1. monoclinic Na5CoO4F2 (C2/c, no. 15): DFT (r2SCAN) conventional cell volume (Z = 8) 1245 Å³, volume per atom 12.97 Å³
2. cubic Ni2As (Fm-3m, no. 225): MACE-MPA-0 (machine-learned potential) conventional cell volume (12 atoms) 165.0 Å³
3. monoclinic BaFe2TiO6 (C2, no. 5): r2SCAN+U conventional cell volume (Z = 4) 476.4 Å³
4. monoclinic HfS3 (P2_1/m, no. 11): PET-OMat-S+D3(BJ) (machine-learned potential) conventional cell volume (8 atoms) 158.3 Å³
5. cubic Co2Si (Fm-3m, no. 225): DFT (PBEsol) conventional cell volume 141.4 Å³, number of formula units Z 4
6. monoclinic ScInNb2S8 (P2, no. 3): DFT (r2SCAN) conventional cell volume (Z = 1) 258.4 Å³
7. tetragonal Ga2AlSb3 (I-4m2, no. 119): WC conventional cell volume (Z = 2) 350.5 Å³, volume per atom 29.21 Å³
8. Ir2Pb3 (P-3m1): DFT (r2SCAN) conventional cell volume 111.8 Å³, number of atoms in the cell 5
9. Tl2AgCuTe2 (Pmn21): DFT (r2SCAN) conventional cell volume 325.3 Å³, number of formula units Z 2
10. tetragonal MgScNi (P4/mmm, no. 123): DFT (PBEsol) conventional cell volume 103.7 Å³, number of formula units Z 2
11. cubic Ba3CaCl8 (Pm-3m, no. 221): DFT (PBE) conventional cell volume (12 atoms) 379.0 Å³, volume per atom 31.58 Å³
12. hexagonal MnCo3 (P-6m2, no. 187): MACE-MPA-0 (machine-learned potential) conventional cell volume 42.86 Å³, number of formula units Z 1, volume per atom 10.72 Å³
13. monoclinic BaAgAlGa2 (C2, no. 5): SevenNet-l3i5 (machine-learned potential) conventional cell volume 234.3 Å³, number of formula units Z 2, volume per atom 23.43 Å³
14. rocksalt SnSb (Fm-3m, no. 225): r2SCAN+rVV10 conventional cell volume (8 atoms) 227.4 Å³
15. monoclinic CaP (C2/m, no. 12): DFT (r2SCAN) conventional cell volume (Z = 4) 181.0 Å³
16. SrLa2Ga3 (P4/mmm): OFR2 conventional cell volume (6 atoms) 160.5 Å³